First-principles data

FeIrO4 (space group I4_1md), Ga replacing Fe, substituted fraction x = 1/4
functional: r²SCAN
remark: doubtful: the cells may be in different spin or electronic states, so their differences needn't come from the stated change
change in average atomic volume: 3.225 %